Simulation summary

Task: estimate the PBEsol+DMFT result for FeSrGe (space group P4/nmm) (remark: not the ground state).
Answer: Sommerfeld constant 26.073 mJ/(mol K²)

Task: estimate the r2SCAN result for PtIn2 (space group Fm-3m).
Answer: isotropically averaged linear thermal expansion coefficient (TEC) at room temperature 11.26 ppm/K, mode-averaged Grüneisen parameter at room temperature 1.984, constant-pressure heat capacity (Cp) at room temperature 75.24 J/(mol K) and entropy at 298.15 K 128.76 J/(mol K)